Simulation summary

crystal; space group; case; method; remark; result; experiment
Fe3Pt2Ni intermetallic; C2/m, #12; (100) surface, 12.8 Å film; DFT (PBEsol); -; "mean distance to the nearest neighbour 2.521 Å; distance between the film's outermost nuclei 10.56 Å; shortest distance between two atoms 2.490 Å"; -
V3Ge0.5Ga0.5; Pm-3n, #223; random-alloy phase; DFT (r2SCAN); -; mean sizes of spin moments in atomic spheres (V) 0.88 μB; -
copper cadmium aluminum sulfide CuCdAlS3; Cm, #8; -; DFT (r2SCAN); without LO-TO splitting; highest zone-center phonon 470 cm-1; -
Ti4Ni3Pd2; C2/m; -; DFT (r2SCAN); -; Curie Weiss temperature 287 K; -
Pd/CdS(0001); -; -; r2SCAN with HSE06 band edges; "this method failed a lab check: a barrier's change between two contacts on one III–V crystal; this method failed a lab check: a barrier's change between two nitrides or other such compounds on Si or Ge"; "electron barrier 0.300 eV; hole barrier 1.86 eV"; Pd on CdS: Schottky barrier for electrons 0.62 eV (n-type)
CoNiAgAl intermetallic; Pmm2, #25; -; DFT (r2SCAN); -; lowest optical phonon at the zone centre (negative if imaginary) -113.3 cm⁻¹; -
Ca4SbPO; I4mm, #107; at 300 K; DFT (r2SCAN); -; "lattice thermal conductivity 2.7 W/(m K); isotopically pure lattice thermal conductivity 2.8 W/(m K); lattice thermal conductivity in 100 nm grains 2.0 W/(m K); lattice thermal diffusivity 1.7 mm²/s; isochoric heat capacity 1.59 MJ/(m³ K); heat capacity weighted anharmonic linewidth percent of frequency 3.9"; -
scandium tin arsenide Sc6Sn2As; P-62m, #189; -; DFT (r2SCAN); -; "states at the Fermi level per eV per atom of its element (Sc 3d) 1.08; states at the Fermi level per eV per atom of its element (Sn 5s) 0.004; states at the Fermi level per eV per atom of its element (Sn 5p) 0.14; states at the Fermi level per eV per atom of its element (As 4s) 0.019; states at the Fermi level per eV per atom of its element (As 4p) 0.061"; -
barium magnesium tantalum oxide Ba3MgTa2O9; P63/mmc, #194; -; DFT (r2SCAN); -; "density 7.30 g/cm³; energy above competing phases 29 meV/atom; cohesive energy 6.57 eV/atom"; Ba3MgTa2O9 (perovskite, P-3m1): density 7.637 g/cm³ (theoretical density from lattice constants)
Ag5Sn2; C2/c; -; DFT (r2SCAN); -; "states at the Fermi level per eV per atom of its element (Ag 4d) 0.044; states at the Fermi level per eV per atom of its element (Sn 5s) 0.10; states at the Fermi level per eV per atom of its element (Sn 5p) 0.47"; -
copper vanadium sulfide CuVS3; Pnma, #62; -; hybrid DFT (HSE06); -; theoretical band gap 0.74 eV; -
PuOBr2; Immm; -; r2SCAN+rVV10; -; "nearest neighbours (Pu–O) 2.05 Å; nearest neighbours (Pu–Br) 2.87 Å"; -